Simulation summary

r2SCAN+U+rVV10 predicts that FeCl2 in C2/m has a Curie Weiss temperature of 14 K. Measurements on FeCl2 (R-3m) find a Curie-Weiss temperature of 20.4 K (magnetic susceptibility). r²SCAN gives Y2GeP in Cmcm a unscreened plasma energy of free electrons of 2.85 eV, a least unscreened plasma energy over polarisations of 2.25 eV, a lowest plasmon of 15.91 eV, a sunlight absorbed by an opaque piece of 59 %, a daylight through a 10 nm film of 39 % and a width of hyperbolic range of 0.00 eV. r²SCAN predicts that RaSi7N10 in Pc has an energy above hull of 0.0 meV/atom, a cohesive energy of 5.89 eV/atom, a density of 4.35 g/cm³ and a formation energy with spin-orbit coupling of -1.335 eV/atom. r2SCAN+D3(BJ)-ATM gives BaCdBO3F in P-6 (on the lattice of BaZnBO3F) a lowest optical phonon at the zone centre (negative if imaginary) of 72.61 cm⁻¹, a mean electronic relative permittivity of 3.081, a long-wavelength refractive index (mean over directions) of 1.755 and a birefringence (extraordinary less ordinary index) of -0.044. r2SCAN+rVV10 predicts that Cs3Dy2YTe6 in C2/m has an electron mass (along b) of 0.41 m_e, an electron mass (along a) of 0.41 m_e and an electron mass (normal to the ab plane) of 0.59 m_e. r²SCAN predicts that Zr2SnN in P6_3/mmc has a density of 7.56 g/cm³, an energy above competing phases of 54 meV/atom, a cohesive energy of 6.08 eV/atom and a states at Fermi level of 0.42 per eV per atom. r2SCAN+SOC predicts that Hf3In2Al in P4/mmm has a density of states within about 0.2 eV of the Fermi level of 0.581 states/eV per atom. r²SCAN predicts that Ho2Al3Ge4 in Cmce has an absorption of a small sphere in water (400 to 700 nm) of 9.1 μm²/μm³ and an absorption of a small sphere in water (700 to 1350 nm) of 2.9 μm²/μm³. r2SCAN+U predicts that Mg2FeAsO6 in R3 (at 300 K) has a cubic forces at classical thermal displacements percent of harmonic of 13, a four phonon percent of heat carrying phonons scattering of 3 and a tunnelling percent of conductivity of 3. WC gives Nb2SiC in P63/mmc (-1% biaxial strain in the (0001) plane) a theoretical band gap of 0.00 eV. GGA-PBEsol predicts that RbTmSe2 in R-3m has a volume of 29.4 Å³/atom. r2SCAN+rVV10 gives BaCd2SbAs in P3m1 a colour CIELAB (L*) of 72, a colour CIELAB (a*) of 1, a colour CIELAB (b*) of 2 and a colour CIELAB (C*) of 2. r²SCAN gives a (110)-oriented film of SrCd2 (around 11 Å in thickness) a density of states within about 0.2 eV of the Fermi level of 0.684 states/eV per atom. r²SCAN predicts that MnPt6Ag in P4/mmm has a states at the Fermi level per eV per atom of its element (Mn 3d) of 0.21, a states at the Fermi level per eV per atom of its element (Pt 5d) of 0.88 and a states at the Fermi level per eV per atom of its element (Ag 4d) of 0.11. r²SCAN predicts that InSn2Sb3 in Cmcm has a density of states within about 0.4 eV of the Fermi level of 0.481 states/eV per atom. HSE06 + SOC gives free carriers (electrons) in Ga7S10 in R32 a highest power factor over relaxation time (300 K) of 12 ×10¹⁰ W/(m K² s), a highest power factor over relaxation time (600 K) of 18 ×10¹⁰ W/(m K² s) and a highest power factor over relaxation time (900 K) of 21 ×10¹⁰ W/(m K² s). HSE predicts that YInSc2Al2N6 in Cm (under +4.5% shear between [001] and [010]) has a theoretical smallest direct gap of 2.607 eV. r2SCAN+rVV10 predicts that Ba6TeSe5 in C2/m has an isochoric specific heat at 298 K of 0.218 J/(g K). r2SCAN+rVV10 shifted to the HSE06 gap gives carlinite (Tl2S) a theoretical onset above band gap of 0.20 eV, an onset of direct absorption at 10 per μm of 1.80 eV, a direct absorption at 589 nm of 22 per μm and an efficiency of an ideal solar cell 0.5 μm thick by direct absorption of 26.3 %. r²SCAN gives AlWO4 in C2/m a formation energy of -2.71 eV/atom. r²SCAN predicts that the (012) surface of CoSi in P21/c (no spin) has a work function of 4.89 eV. When CoSi (P213) is measured, the work function is 4.87 eV (polycrystal). r²SCAN predicts that MgIr5Ga4 in P4/mmm has a field gradient Vzz (Mg) of 0.52 ×10²¹ V/m², a field gradient's asymmetry (Mg) of 0.00, a quadrupole coupling size (Mg) of 2.48 MHz and a highest NQR line (Mg) of 0.745 MHz. r²SCAN predicts that PdAs2O6 in P-31m has a density of 6.15 g/cm³ and an energy above competing phases of -22 meV/atom. HSE predicts that H_O in non-crystalline Hf0.3333O0.6667 (site-averaged) (remark: this method failed its lab check; a learned potential made the glass; only 3 of 6 sites gave a value) has an effective correlation energy U (charge 0) of -0.10 eV. r²SCAN gives YTaN2O in P4mm (P = 2.5 GPa) a volume of 13.2 Å³/atom. vdW-DF2 predicts that Zr4Ta4SiGe3 in Pm (fixed Zr4Mo4SiGe3 cell) has a theoretical band gap of 0.00 eV. r²SCAN predicts that Mg4NbO5 in I4/m has a formation energy of -2.45 eV/atom. r2SCAN+U gives LaTi4(PO4)6 in P1 a magnetisation of 0.026 T. r²SCAN gives Mg2ScTaO6 in R3 a lowest optical phonon at the zone centre (negative if imaginary) of 196.6 cm⁻¹, a mean electronic relative permittivity of 4.002, a long-wavelength refractive index (mean over directions) of 2.001 and a birefringence (extraordinary less ordinary index) of -0.030. r²SCAN predicts that Zr6RhPt in I4/mmm has a mean Bader charge (Zr) of 0.65 e, a mean Bader charge (Rh) of -1.63 e and a mean Bader charge (Pt) of -1.97 e. r²SCAN gives Ni3CoSe2S2 in Cmm2 a resistivity times mean free path along worst axis of 20.5 ×10⁻¹⁶ Ω m² and a spin polarisation of current of 42 %. r²SCAN gives Cu2AuZn in Pmm2 a nearest neighbours (Cu–Zn) of 2.51 Å, a nearest neighbours (Cu–Cu) of 2.54 Å and a nearest neighbours (Cu–Au) of 2.70 Å.